{"compound": "V6OsSi", "space_group": "Pm-3, No. 200", "method": "r²SCAN", "modulus of elasticity in shear [GPa]": 105, "modulus of elasticity in tension [GPa]": 273}
{"compound": "CrB6H16", "space_group": "P-1", "method": "r2SCAN+rVV10", "phonon cut-off frequency ν_max [cm-1]": 2640, "ωLO,max at Γ [cm-1]": 2636, "phonon band centre [cm-1]": 1111, "equivalent Debye temperature for the first phonon frequency moment [K]": 2130, "largest gap in the vibrational density of states (VDOS) [cm-1]": 669, "zero-point vibrational energy [meV/atom]": 206.5}
{"compound": "Pb0.745Mg0.255S", "space_group": "Fm-3m", "system": "random alloy", "method": "r2SCAN+rVV10", "mixing energy per atom (ΔE_mix) [meV/atom]": 53.2, "ΔH_mix/[x(1 − x)] [eV per shared site]": 0.561, "crystallographic density Dx [g cm⁻³]": 6.60, "excess volume relative to Vegard's law [%]": 2.0}
{"compound": "Mn3In2Cl8", "space_group": "P63/mmc, No. 194", "method": "r2SCAN+rVV10", "area-averaged γ of the equilibrium crystal shape (ECS) [J/m^2]": 0.17, "Wulff area fraction of the main facet family [%]": 53, "flatness of the equilibrium crystal habit": 2.22, "Wulff shape elongation": 1, "5 nm particle formation energy [eV atom⁻¹]": -1.389}
{"compound": "Ti2TaPt3", "space_group": "Imma, No. 74", "system": "substitutional Mn on the Ti site (next to 8 Pt, 2 Ta and 2 Ti), 1 in 12", "method": "GGA-PBEsol", "remark": "doubtful", "total spin magnetic moment of the cell [μB]": 1.348}
{"compound": "CsBiF6 (cesium hexafluorobismuthate)", "space_group": "R-3, No. 148", "system": "substitutional Zr on the Bi site", "method": "DD-RSH-CAM", "ε(+/0) − Ev [eV]": 4.13, "Ec − ε(+/0) [eV]": 4.94, "ε(0/−) − Ev [eV]": 5.12, "Ec − ε(0/−) [eV]": 3.95}
{"compound": "Ag4Au4In", "space_group": "I4/mmm", "method": "r²SCAN", "dNN(Ag–Ag) [Å]": 2.90, "dNN(Au–Au) [Å]": 2.90, "shortest Au–In bond length [Å]": 2.94}
{"compound": "Gd11Y5O24", "space_group": "C2", "method": "r²SCAN", "vibrational Helmholtz energy A_vib at 50 K [meV/atom]": 55, "vibrational Helmholtz energy A_vib at 100 K [meV/atom]": 53, "vibrational Helmholtz energy A_vib at 200 K [meV/atom]": 43, "vibrational Helmholtz energy A_vib at 298 K [meV/atom]": 24, "vibrational Helmholtz energy A_vib at 600 K [meV/atom]": -72, "vibrational Helmholtz energy A_vib at 1000 K [meV/atom]": -257}
{"compound": "CaIrIn2Ga2", "space_group": "Pmma, No. 51", "method": "r²SCAN", "shortest Ir–Ga bond length [Å]": 2.39, "shortest Ir–In bond length [Å]": 2.81, "shortest Ca–Ga bond length [Å]": 3.10}
{"compound": "WTi2S2Se4", "space_group": "P3m1, No. 156", "system": "-3% biaxial strain in the (0001) plane", "method": "r2SCAN+D3(BJ)", "lattice strain perpendicular to the (0001) planes [%]": 0.887}
{"compound": "Ba3SiBr2", "space_group": "Immm", "method": "r2SCAN+rVV10", "barium 5p occupation number per atom": 5.9, "centroid of the occupied Ba 5p PDOS (EF = 0) [eV]": -14.17, "silicon 3p occupation number per atom": 4.4, "centroid of the occupied Si 3p PDOS (EF = 0) [eV]": -0.61, "bromine 4p occupation number per atom": 5.8, "centroid of the occupied Br 4p PDOS (EF = 0) [eV]": -5.51}
{"compound": "Mg3Pd4Cd2", "space_group": "P-3m1, No. 164", "system": "on the lattice of Mg3Pd4In2", "method": "MACE-MPA-0 (machine-learned potential)", "bulk modulus K [GPa]": 79}